1. Ti8CN7 (#225): r2SCAN magnetic moment per formula unit 0.00 μB
2. RbCuMnCl5 (#15): r2SCAN+U+rVV10 net magnetic moment 4.0 μB per formula unit
3. Li3Fe6Ge4 (#191): r2SCAN total magnetic moment 0.00 μB/formula unit
4. Ni6SnTeSe (#107): r2SCAN (remark: the magnetic order is undecided) net moment 0.27 μB/formula unit
5. Ca2Ni6P5 (I4/mmm): r2SCAN magnetic moment per formula unit 0.00 μB
6. MnWP2 (P63/mmc): LDA (remark: other calculations of this phase find no net moment) total magnetic moment 1.26 μB per formula unit
7. IrCo3Ni2 (#156): HSE06 (remark: doubtful: the run may have ended in a false, metastable or unconverged electronic or spin state; another spin order may be lower) total magnetic moment per formula unit 8.32 μ_B
8. Mg5VO6 (#12): r2SCAN+U net moment per formula unit 0.00 μB
9. SmLuO2(O2) (#8): r2SCAN (remark: 4f moments left out) magnetic moment 0.00 μB/formula unit
10. Sr2Bi2O4Te (#141): r2SCAN+rVV10 total spin moment 0.00 μB/formula unit
11. MgV2Br6 (#12): LDA (remark: not the ground state) net moment per formula unit 6.00 μB
12. GdPdCd (#189): HSE06 net moment per formula unit 7.61 μB
13. Mn2FeNi3 (P4/mmm): mBEEF (remark: another spin order may be lower) total spin moment per formula unit 11.58 μB
14. ZrGe2N4 (#164): r2SCAN total spin moment per formula unit 0.00 μB
15. Rb2GeF6 (#164): r2SCAN magnetic moment 0.00 μB per formula unit
16. Ho3CoO6 (#148): r2SCAN (remark: 4f moments left out) total magnetic moment per formula unit 0.00 μ_B